First-principles data

crystal  symmetry  functional  volume [Å³/atom]
SnC12Si  R3m  PET-OMat-S (machine-learned potential)  7.8
B3 Pd1 Pt6  P1, no. 1  r2SCAN meta-GGA  13.6
Cu1 Hf1 P2  P4/nmm, no. 129  r2SCAN meta-GGA  14.8
Si6 Ti1 W1 Zr1  P2, no. 3  DFT (PBEsol)  14.4